Calculated properties

Crystal, Symmetry, Theory, Result
Cs2ReI6, Fm-3m, r2SCAN+rVV10, unit-cell volume (36 atoms) 1481 Å³; volume per atom 41.14 Å³
Ir2PdZn9, P4/mmm, r²SCAN, unit cell volume 164.3 Å³; number of atoms in the cell 12
MgZn3Se3Te, Amm2, PET-OMAD-S (machine-learned potential), volume of the unit cell 395.4 Å³; number of formula units Z 2; volume per atom 24.71 Å³
HfNiGe, P-6m2, r²SCAN, cell volume (Z = 1) 45.66 Å³
CaMgSc4In6, C2/m, r2SCAN+D3(BJ)-ATM, conventional cell volume 549.7 Å³; number of formula units Z 2; volume per atom 22.90 Å³
Ca2PtPd, Fm-3m, PBEsol, unit cell volume 327.1 Å³; number of formula units Z 4
Sn2Se, P6_3/mmc, r²SCAN, unit cell volume (Z = 2) 159.2 Å³
Mg2TaO3, P-3m1, r²SCAN, volume of the unit cell (Z = 1) 58.19 Å³
HfSiO4, F-43m, SevenNet-l3i5+D3(BJ) (machine-learned potential), volume of the unit cell (Z = 4) 557.9 Å³
AlBNP, P3m1, PBE, unit cell volume (Z = 1) 46.48 Å³; volume per atom 11.62 Å³
ZrRuSiN, R3m, LDA, unit cell volume (hexagonal axes) 164.0 Å³; number of formula units Z 3
Mg2BeN2, I4/mmm, r²SCAN, volume of the unit cell 105.7 Å³; number of formula units Z 2; volume per atom 10.57 Å³
In3B4, Pmmm, r²SCAN, unit cell volume 116.8 Å³; number of atoms in the cell 7; volume per atom 16.68 Å³
Li3La2As3, P63/mcm, r2SCAN+rVV10, unit cell volume 401.4 Å³; number of atoms in the cell 16
Fe2CoPt, Immm, r2SCAN+rVV10, unit cell volume 100.5 Å³; number of formula units Z 2
Ba7Ca16CdBr48, P31m, r2SCAN0, unit cell volume (72 atoms) 2642 Å³
HfGe3O8, Cmmm, PBE, cell volume V 252.4 Å³; number of formula units Z 2
CdSnO2, P2_1/m, r2SCAN+D3(BJ), unit-cell volume (8 atoms) 134.7 Å³
MgScCuSn, F-43m, r2SCAN+rVV10, unit cell volume (Z = 4) 304.1 Å³
VMo7, P4/mmm, SevenNet-0 (machine-learned potential), cell volume 124.9 Å³; number of formula units Z 1
rhombohedral neodymium aluminate, -, LDA, "cell volume (hexagonal axes, 30 atoms) 307.2 Å³"
ordered Mo0.8W0.2, P-1, PET-OMat-S (machine-learned potential), unit cell volume 79.32 Å³; number of atoms in the cell 5
La2NiAs2, I4/mmm, LDA, volume of the conventional unit cell (Z = 2) 249.7 Å³
CrS (chromium(II) sulfide), Pbcm, HSE06, unit cell volume (8 atoms) 135.2 Å³